CeRhZn in #62 by DFT-r2SCAN -> net spin moment 0.00 Bohr magnetons per atom
Pd3Co2 in #65, spins parallel by DFT (LDA) -> net spin moment 0.92 Bohr magnetons per atom
ScZrNiRu in #216 by DFT-r2SCAN -> net spin moment 0.00 Bohr magnetons per atom
Fr2NiI4 in P21/m by r²SCAN+U+rVV10 -> net spin moment 0.00 Bohr magnetons per atom
Rb3PbCu2F9 in #164 by DFT-r2SCAN -> net spin moment 0.13 Bohr magnetons per atom
FePdS2 in #187 by DFT-r2SCAN -> net spin moment 0.63 Bohr magnetons per atom
Li4MnW3O12 in #3 by r²SCAN+U -> net spin moment 0.00 Bohr magnetons per atom
Ni4CuZn2 in #71 by DFT-r2SCAN -> net spin moment 0.24 Bohr magnetons per atom
HfPdCo in #107 by BEEF-vdW -> net spin moment 0.34 Bohr magnetons per atom
CrRhGeO6 in P42nm by r²SCAN+U -> net spin moment 0.11 Bohr magnetons per atom
SrSc2IrO6 in Pc by DFT-r2SCAN (remark: the magnetic order is undecided) -> net spin moment 0.10 Bohr magnetons per atom
HfFe2Al in #225, +1% uniaxial strain along [110] by DFT-PBEsol -> net spin moment 0.22 Bohr magnetons per atom